DFT results

c-Si, Ga–vacancy pair | HSE (remark: at or just beyond a band edge in HSE06) | (2-/-) CTL above the VBM 1.22 eV | (2-/-) CTL below the CBM -0.07 eV
Cs2SbBr5Cl [I4mm] | r2SCAN+rVV10 | ΔH_f -1.39 eV atom⁻¹
GeSn (Sn fraction 0.125)/Si0.625Ge0.25Sn0.125 interface, pseudomorphic on Ge0.9Sn0.1(110) | HSE06 with spin–orbit coupling | conduction band offset ΔE_c (positive if lower in the first layer) 0.0899 eV | valence band offset ΔE_v (positive if lower in the second layer) 0.399 eV | computed energy gap of the first layer 0.295 eV | computed energy gap of the second layer 0.784 eV
LaPtZnGa2 [Imm2] | r²SCAN | density of states at the Fermi energy 0.44 per eV per atom
ZrHfO4 [Pc], Hf-site Y neighboring Hf-site La, alloy in an ordered configuration | HSE (remark: the host may rearrange around La_Hf–Y_Hf(+1)) | total spin moment for q = +1 1 μB
BaSO3 [Pm] | r²SCAN | refractive index n for polarisation along θ = 9° from z, φ = 0° from x 1.695 | refractive index n for polarisation along θ = 81° from z, φ = 180° from x 1.714 | n (E ∥ b) 1.735
In2Ca2S5, two-dimensional (2D) nanosheet, bilayer, 180° twist, S on top of S | r2SCAN+rVV10 | interlayer binding energy of the bilayer 0.128 J m-2
Cr4YC4 [I4/m] | r²SCAN | bulk modulus K 200 GPa
VSi2 on AlGaAs2(001) | r²SCAN | specific interface energy γ_i 1.68 J m-2
Cs2Mg(H2P2O7)2·2H2O [P-1], electrons | r2SCAN with spin–orbit coupling | largest ratio of power factor to scattering time at 300 K 3.0 ×10¹⁰ W/(m K² s) | largest ratio of power factor to scattering time at 600 K 8.2 ×10¹⁰ W/(m K² s) | largest ratio of power factor to scattering time at 900 K 15 ×10¹⁰ W/(m K² s)
filled skutterudite Ru4BaP12 | r²SCAN | optical absorption per unit volume of a small spherical particle in water between 400 and 700 nm 3.8 μm²/μm³ | optical absorption per unit volume of a small spherical particle in water between 700 and 1350 nm 5.2 μm²/μm³
Bi3YLa2 [Immm] | r2SCAN+rVV10 (remark: metallic, and in good metals electrons carry most of the heat) | B/G ratio 1.72 | longitudinal wave velocity 3.51 km s⁻¹ | transverse sound velocity 2.01 km s⁻¹ | mean acoustic wave velocity 2.23 km s⁻¹ | Debye characteristic temperature 204 K | minimum lattice contribution to the thermal conductivity 0.39 W/(m K)
ZnMg3O4 [P4/nmm], O-site F (site 1 of 4), F doping level: 3.12% | HSE (remark: doubtful: the k-mesh, or the interpolation on it, may be too coarse) | computed largest eigenvalue gap in the neighborhood of the Fermi level 3.451 eV
Bi2Y6As3Te [C2/m] | r2SCAN+rVV10 | elastic constant C44 73.7 GPa | elastic constant C55 41.2 GPa | elastic constant C66 37.4 GPa | elastic constant C15 16.5 GPa | elastic constant C25 -10.1 GPa | elastic constant C35 -7.9 GPa
ScNiBi2O6 [Pc] | r2SCAN+U | computed bandgap energy 0.38 eV
Zr3HfO8 [P1], vacant Zr site, Wyckoff position 1a at (0.0, 0.5, 0.56), chemical potentials most favourable to the defect | r2SCAN with HSE06 band edges | energy of formation for net charge +1 with the electron chemical potential at the VBM 5.75 eV | energy of formation for net charge 0 with the electron chemical potential at the VBM 6.63 eV | energy of formation for net charge -1 with the electron chemical potential at the VBM 8.14 eV | energy of formation for net charge -2 with the electron chemical potential at the VBM 9.86 eV | energy of formation for net charge -4 with the electron chemical potential at the VBM 13.42 eV
LaP5 [P21/m] | r²SCAN | net spin moment 0.00 μB per atom
Ga2CdBr2Cl6 [P-3] | r2SCAN+rVV10 | distance to the convex hull 36 meV atom⁻¹ | cohesive energy E_c 2.92 eV atom⁻¹ | mass density 3.25 g cm⁻³
UNd3O6Cl3 [P63/m] | HSE | optical permittivity ε_opt 4.40 | refr. index 2.10 | birefringence 0.044 | below-bandgap Fresnel reflectance 0.125 | clamped-ion polarisability 27.0 Å³ per formula unit
Al8Fe4Ce [I4/mmm] | r²SCAN | elastic shear modulus 82 GPa
Li3SbO4 [P2/c], native O interstitial | r2SCAN with HSE06 band edges (remark: further charges may be stable) | unpaired-electron count n_unp at a net charge of +1 1 | unpaired-electron count n_unp at a net charge of 0 0.00 | unpaired-electron count n_unp at a net charge of -2 0.00
IrRuKO6 [P312] | HSE | computed minimum direct energy gap 1.37 eV
Ti5WC6 [P-6m2], same cell size and shape as WMo5C6 | optB88-vdW | DOS within ~0.4 eV of E_F 0.507 states/eV per atom
Al3AuLa4 [P4/mmm] | r²SCAN | bulk modulus K 54 GPa